Computed values

We ran optB86b-vdW on CuAlCl4 (P-42c) and found that its volume of the unit cell (12 atoms) is 283.7 Å³.
We ran r²SCAN on Ta3SiN4 (Pm-3m) and found that its volume of the unit cell is 84.72 Å³, its number of formula units Z is 1 and its volume per atom is 10.59 Å³.
When W₂TeO₉ (Cmmm) is calculated with GGA-PBEsol, the volume of the unit cell is 356.9 Å³ and the number of atoms in the cell is 24.
When Cu₂CdGeSeS₃ (Cm) is calculated with r²SCAN, the volume of the unit cell (16 atoms) is 328.8 Å³.
When Y4UP5 (Immm) is calculated with r²SCAN, the volume of the unit cell is 457.6 Å³, the number of atoms in the cell is 20 and the volume per atom is 22.88 Å³.
When beta-PbO (Pbcm) is calculated with revPBE+D3(BJ), the volume of the unit cell is 153.3 Å³, the number of atoms in the cell is 8 and the volume per atom is 19.17 Å³.
We ran r²SCAN on BaCaCuMnO₅ (P4/nmm) and found that its volume of the unit cell (Z = 2) is 222.1 Å³ and its volume per atom is 12.34 Å³.
When Ba3SbAs (Pnma) is calculated with r2SCAN+rVV10, the volume of the unit cell is 875.4 Å³ and the number of atoms in the cell is 20.